sodium diselenide (C2/m) by GGA-PBEsol -> cell volume per atom 24 Å^3/atom
ε-Cu3Sn (Pmmn), (001) surface by r²SCAN -> r2SCAN E_ads(CO2, molecular) -0.09 eV
BiPaO4 (I41/amd), (101) surface by r²SCAN -> E_surf 0.8 J/m2
TmPrS3 (P2_1/m) by r²SCAN shifted to the HSE06 gap -> n(0) 2.57, optical dielectric constant 6.62, index of refraction at 589 nm 2.77, optical anisotropy Δn in the long-wavelength limit 0.020, refractive-index anisotropy at 589 nm 0.035, direct optical absorption onset E_onset at 1 μm⁻¹ 2.26 eV
Sr3Ga2Se6O18 (R-3c) by r²SCAN shifted to the HSE06 gap -> n(0) 1.82, optical dielectric constant 3.30, index of refraction at 589 nm 1.84, optical anisotropy Δn in the long-wavelength limit 0.129, refractive-index anisotropy at 589 nm 0.139, Abbe number Vd 40
AlAg2Sr6 (Fmmm) by r²SCAN -> CIE 1976 lightness 86, colour parameter a* -5, CIE b* 26, chroma C* 26
KAl2(PO4)2F·4H2O (Pba2), p-type conduction by r²SCAN + spin-orbit coupling (remark: The holes are so heavy that they may hop rather than move in bands, which the calculation assumes) -> (PF/τ)_max (300 K) 4.8 ×10¹⁰ W/(m K² s), (PF/τ)_max (600 K) 5.2 ×10¹⁰ W/(m K² s), (PF/τ)_max (900 K) 5.3 ×10¹⁰ W/(m K² s)
Ta3O6N (Cm) by r²SCAN (remark: signs depend on the cell's orientation) -> SHG coefficient d31 2.55 pm/V, SHG coefficient d33 -2.41 pm/V, SHG coefficient d13 -1.35 pm/V, SHG coefficient d11 -0.62 pm/V, SHG coefficient d32 -0.06 pm/V, SHG coefficient d12 -0.03 pm/V
Ba3Na3AsSb2 (P-62m) by revTPSS -> calculated Eg (direct) 0.738 eV
MgLa2Ca (Immm) by r²SCAN -> dNN(La–Mg) 3.39 Å, dNN(Ca–Mg) 3.44 Å
Al2Ga3N2P3 (Cm) by HSE -> ΔHf -0.5 eV atom⁻¹
Ni3(PO4)2·8H2O (C2/m), at 300 kelvin by r²SCAN+U+rVV10 -> cutoff frequency for 50% of the phonon heat transport in 100 nm grains 84 cm^-1, cutoff frequency for 90% of the phonon heat transport in 100 nm grains 172 cm^-1
Ni5RuPt4 (P4/mmm) by r²SCAN -> dNN(Ni–Ru) 2.54 Å, dNN(Ni–Pt) 2.62 Å
RuLaCa2O6 (Pc), (10-1) face, O termination above O, O and Ca and, on the other side, O termination above O, O and CaLaRu by r²SCAN -> average surface energy 1.26 J/m2, mean tensile surface stress τ (in-plane average) 0.7 N/m
CsNaTe (P4/nmm), N on Te's site by r²SCAN+rVV10 with HSE06 band edges -> zero-phonon line for hole capture in charge state -1 2.40 eV, lattice reorganization energy λ (h⁺ capture, initial q = -1) 0.52 eV, avg. phonon energy (h⁺ capture at q = -1) 19 meV, classical hole capture barrier (q = -1) 1.68 eV, PL peak position for radiative hole capture by the -1 charge state 1.88 eV, 300 K emission peak width (FWHM) for capture of a VBM hole by the -1 charge state 0.40 eV
VNiPd (Pmmn) by r²SCAN -> ΔHf -0.2 eV atom⁻¹
Cr2CaSe4 (P2/m) by r²SCAN -> shear modulus G 35.5 GPa, modulus of elasticity in tension 87.7 GPa, Poisson ratio 0.24, density 4.77 g/cm^3, inverse volume compressibility 54.1 GPa, universal elastic anisotropy index 0.74
V6CrSb3O24 (R3) by r²SCAN+U -> average Bader charge of Cr 2.02 e, average Bader charge of V 2.34 e, average Bader charge of Sb 3.21 e, average Bader charge of O -1.07 e
MgCu2SiSeS3 (Cm), F atom occupying a S lattice site (FS), crystallographic site 2a located at 0.89, 0, 0.73 by r²SCAN with HSE06 band edges -> transition level ε(-1/+1) measured from the VBM 1.60 eV, transition level ε(-1/+1) measured down from the CBM 1.09 eV
InAgTeSe (P1) by r²SCAN -> bulk modulus K 45 GPa
TlAgFe2Cl8 (R-3) by r²SCAN+U+rVV10 -> Tl-site Vzz -2.37 ×10²¹ V/m², asymmetry parameter of the electric field gradient at Tl 0.03, Ag-site Vzz -0.86 ×10²¹ V/m², asymmetry parameter of the electric field gradient at Ag 0.01, Fe-site Vzz 0.57 ×10²¹ V/m², asymmetry parameter of the electric field gradient at Fe 0.01
C16H16BrNO3 (P-1) by r²SCAN+rVV10 -> absolute value of eQV_zz/h at the bromine nucleus 535 MHz, highest Br NQR frequency 268 MHz
Cr4CoAgSe8 (F-43m), at 600 kelvin by r²SCAN (remark: metallic, and in good metals electrons carry most of the heat; the lattice part leaves out scattering by electrons, so may be too high) -> lattice thermal conductivity 2.9 W/(m·K), κL (isotopically pure) 2.9 W/(m·K), phonon thermal conductivity for a grain size of 100 nm 1.8 W/(m·K), thermal diffusivity of the lattice 1.5 mm²/s, constant-volume heat capacity 1.94 MJ/(m³ K), mode-heat-capacity-weighted average anharmonic linewidth as a percentage of frequency 1.9
YNiAl2 (Cmcm) by r²SCAN -> single-crystal elastic constant C44 68.2 GPa, single-crystal elastic constant C55 104 GPa, single-crystal elastic constant C66 56.5 GPa
Al3Pd2RhZr3 (P-62m) by HSE -> calculated VBM–CBM gap 0.0 eV
Co21Ti2B6 (Fm-3m) by r²SCAN -> DOS(EF) 0.79 per eV per atom
Al2Ir2Mg (P4/mbm) by r²SCAN (remark: elastically unstable) -> density 10.3 g/cm^3
AgC2N3 (Pnma), +1.5% biaxial strain in the (001) plane by HSE -> calculated VBM–CBM gap 4.9 eV
NbRhO4 (I4_1md) by r²SCAN -> lattice parameter a 6.702 Å, c-axis length 5.997 Å, density 6.405 g/cm^3, mean nearest-neighbour (NN) spacing 1.963 Å, shortest nearest-neighbor distance 1.914 Å
Ag2Ba5Li3Te5F5 (P-4m2) by HSE -> bandgap calculated with spin–orbit coupling (SOC) 2.69 eV, density 5.51 g/cm^3, decomposition energy (negative if stable) 28 meV atom⁻¹
BaGeSiS4 (P2_1/m), Ba vacancy (VBa) by HSE -> transition level ε(-2/0) measured from the VBM 1.54 eV, transition level ε(-2/0) measured down from the CBM 1.86 eV
PtBaSi (P2_13) by r²SCAN + spin-orbit coupling (remark: The undoped crystal's own electrons and holes change the coefficient by 10 μV/K or more up to 10²¹ per cm³ at 300 K, up to 10²¹ at 600 K and up to 10²¹ at 900 K, and the second set's often at heavier doping and lower temperature too. Those values hang on the overlap, and on giving electrons and holes the same relaxation time. HSE06 gives these bands no gap) -> intrinsic Seebeck coefficient at 300 K 5 μV K⁻¹, intrinsic Seebeck coefficient at 600 K 10 μV K⁻¹, intrinsic Seebeck coefficient at 900 K 14 μV K⁻¹